{"compound": "PbSiGe2", "space_group": "R3m", "method": "PW91", "unit cell volume (hexagonal axes, 12 atoms) [Å³]": 335.1}
{"compound": "ZrGeSb", "space_group": "P4/nmm", "method": "r2SCAN", "unit cell volume (Z = 2) [Å³]": 127.1}
{"compound": "Cs2Ag2IBr3", "space_group": "Amm2", "method": "r2SCAN+rVV10", "unit cell volume [Å³]": 555.2, "number of atoms in the cell": 16}
{"compound": "Zr3Te2Se", "space_group": "R32", "method": "PBEsol", "unit cell volume (hexagonal axes) [Å³]": 396.9, "number of atoms in the cell": 18, "volume per atom [Å³]": 22.05}
{"compound": "PtTi", "space_group": "P213", "method": "PET-OMat-S (machine-learned potential)", "unit cell volume (8 atoms) [Å³]": 130.4}
{"compound": "ZrMnAl", "space_group": "Cmcm", "method": "r2SCAN", "unit cell volume [Å³]": 415.4, "number of formula units Z": 8, "volume per atom [Å³]": 17.31}
{"compound": "NiBe4Al", "space_group": "F-43m", "method": "BEEF-vdW", "unit cell volume [Å³]": 220.1, "number of atoms in the cell": 24, "volume per atom [Å³]": 9.170}
{"compound": "Fe2PtAl3", "space_group": "P4/mmm", "method": "PBEsol", "unit cell volume [Å³]": 73.73, "number of formula units Z": 1, "volume per atom [Å³]": 12.29}
{"compound": "Li2CS3", "space_group": "P21/m", "method": "r2SCAN+D3(BJ)", "unit cell volume [Å³]": 230.7, "number of formula units Z": 2, "volume per atom [Å³]": 19.23}
{"compound": "TiMo2Pt", "space_group": "P42/mmc", "method": "MACE-MPA-0 (machine-learned potential)", "unit cell volume [Å³]": 125.6, "number of formula units Z": 2}
{"compound": "Ba2SrMoO6", "space_group": "P21/c", "method": "r2SCANh", "unit cell volume (Z = 2) [Å³]": 313.4}
{"compound": "Mo16N21", "space_group": "P-62m", "method": "r2SCAN", "unit cell volume [Å³]": 374.8, "number of formula units Z": 1}